With PET-OMat-S (machine-learned potential), we obtain for AlIn5N3As3 (P3m1, No. 156) a cell volume (Z = 1) of 255.6 Å³.

Calculations on AlGaP2 (P-4m2, No. 115) with GFN1-xTB (tight binding) yield a cell volume V (4 atoms) of 87.64 Å³.

Calculations on BaO4 (P2/m, No. 10) with DFT (LDA) yield a unit cell volume of 71.13 Å³, a number of formula units Z of 1 and a volume per atom of 14.23 Å³.

With BLYP, we obtain for Mg6LaTi (P4/mmm) (remark: not the ground state) a conventional cell volume of 194.0 Å³ and a number of formula units Z of 1.

Calculations on rock-salt plutonium monobismuthide with r2SCAN+rVV10 yield a cell volume (Z = 4) of 268.5 Å³.

Calculations on ZrSnS4 (P2/m) with rVV10 yield a volume of the conventional unit cell of 140.8 Å³ and a number of formula units Z of 1.

Calculations on HgBaS2 (Pmc21, No. 26) with r2SCAN+rVV10 yield a unit cell volume of 444.5 Å³, a number of formula units Z of 4 and a volume per atom of 27.78 Å³.

Calculations on Hf2ZrTaTi8 (C2/m) with DFT-r2SCAN yield a unit cell volume (Z = 2) of 446.5 Å³.

With r2SCAN+rVV10, we obtain for TiTaFeCo (F-43m) a conventional cell volume (16 atoms) of 219.2 Å³.

With DFT-PBE, we obtain for Lu2FeC4 (Ibam) a volume of the conventional unit cell of 340.5 Å³ and a number of atoms in the cell of 28.

Calculations on KTlSiSe3 (C2/m) with DFT-r2SCAN yield a volume of the conventional unit cell of 739.7 Å³, a number of formula units Z of 4 and a volume per atom of 30.82 Å³.

Calculations on MnTi6Ge (P-6m2, No. 187) with DFT-r2SCAN yield a unit cell volume (8 atoms) of 129.5 Å³.

Calculations on HfZr2Ti3NiAl2 (Amm2) with DFT-PBEsol yield a cell volume V of 318.0 Å³, a number of formula units Z of 2 and a volume per atom of 17.67 Å³.

With DFT-PBE, we obtain for WMoSr2O8 (I-4, No. 82) a cell volume V of 365.2 Å³ and a number of formula units Z of 2.

With DFT-r2SCAN, we obtain for Ta3Ru (P4/nmm) a unit cell volume (Z = 2) of 134.4 Å³.

With DFT-r2SCAN, we obtain for Co2MoB4 (Immm, No. 71) a unit cell volume (Z = 2) of 113.4 Å³.

Calculations on MgMoTiC (P63mc, No. 186) with DFT-PBEsol yield a unit-cell volume (8 atoms) of 115.8 Å³.

Calculations on antifluorite sodium selenide (Fm-3m, No. 225) with DFT-PBE yield a unit cell volume (12 atoms) of 319.6 Å³.

Calculations on PbSnO2Te (I4mm) with SevenNet-0 (machine-learned potential) yield a cell volume of 200.7 Å³, a number of atoms in the cell of 10 and a volume per atom of 20.07 Å³.

With DFT-PBE, we obtain for B2 MgAu (Pm-3m) a unit-cell volume (2 atoms) of 36.02 Å³ and a volume per atom of 18.01 Å³.

Calculations on BeCs2O2 (P21/c, No. 14) with r2SCAN+rVV10 yield a volume of the conventional unit cell of 424.6 Å³ and a number of atoms in the cell of 20.

Calculations on CoNiBa2O6 (C2/m, No. 12) with r2SCAN+U yield a unit cell volume (20 atoms) of 265.8 Å³.

Calculations on CsVCl6 (F-43m) with DFT-PBEsol yield a volume of the conventional unit cell of 1013 Å³ and a number of formula units Z of 4.

Calculations on BiAuNb4Ta2 (Cmcm, No. 63) with DFT-r2SCAN yield a unit cell volume (Z = 4) of 643.5 Å³.